First-principles data

[r2SCAN] Ni2Co2Mn2PtFe (Amm2, no. 38), 1/1 superlattice: average DOS within approximately ±0.4 eV of the Fermi level = 0.732 states/eV per atom, spin polarisation of the electronic states near the Fermi level = -45.94 %, highest spin moment of any atom = 3.520 μB
[r2SCAN] Sc4TiN5 (I4/mmm): λep = 0.40, relative contribution of the three lowest phonon branches to λ = 36 %, superconducting transition temperature = 0.58 K, superconducting critical temperature Tc (anisotropic calculation) = 13 K, Tc (McMillan) = 0.68 K, critical temperature Tc estimated with the Allen–Dynes equation = 0.69 K
[SCAN] intermetallic Pt5Zn3 (Cmmm, no. 65) (remark: doubtful: it includes the strain energy of another functional's geometry): formation energy per atom = -0.50 eV/atom
[r2SCAN] LaYRu4P4 (P4/mmm): root mean square atomic displacement (P, ∥ c, 298 K) = 0.077 Å, square root of the mean-square displacement (MSD) of P along an axis normal to c at 298 K = 0.066 Å